1. In2Nb in P4/mmm: r2SCAN+D3(BJ) density of states within about 0.2 eV of the Fermi energy 0.326 states/eV per atom, average Fermi velocity 6.416 10⁵ m/s, direction-averaged ωp 4.276 eV, in-plane Drude plasma frequency 5.063 eV, ħω_p,c 1.893 eV, bulk resistivity × MFP, directional mean 19.34 10⁻¹⁶ Ω m²
2. Pb2Y5O12 in C2/m: r2SCAN lowest ω_opt(Γ) (< 0 if imaginary) 70.53 1/cm
3. Mn2GeWO6 in P21/c: r2SCAN+U maximum local magnetic moment 4.17 μ_B, μ0M 0.89 T, FM stabilisation energy against the most favourable competing order -62 meV per magnetic atom
4. RhMg2Ge in R3m: r2SCAN C_abs/V of a small sphere in water (400–700 nm) 24 μm²/μm³, C_abs/V of a small sphere in water (700–1350 nm) 4.4 μm²/μm³